DFT results

Formula; Space group; Method; Remark; net magnetic moment per f.u. [μB]
ScAl2V8B11O33; R32, rhombohedral; r²SCAN; the magnetic order is undecided; 16.00
ZnIrBa2O6; Fm-3m, cubic; MS-B86bl; not the ground state; 2.98
Cd2KAs2; I4/mmm, tetragonal; GGA-PBEsol; -; 0.00
elpasolite InKRb2F6; -; r²SCAN; -; 0.00
Ga15AlO16(OH)16; P2; r²SCAN; -; 0.00
Ho6SbO12; R-3, rhombohedral; r²SCAN; 4f moments left out; 1.00
LaNbO4; C2/c; r²SCAN; -; 0.00
Hf5Sn7O24; P1; r²SCAN+rVV10; -; 0.00
V4CaBa3O12; Pmmm, orthorhombic; PBE+U; another spin order may be lower; 4.0
ZrHfCoFeMn2Si4; P2, monoclinic; GGA-PBEsol; another spin order may be lower; 4.69
FeNa5S4; P21/m, monoclinic; r²SCAN+rVV10; -; 0.00
CdZnBe3S5; P21; HSEsol; -; 0.00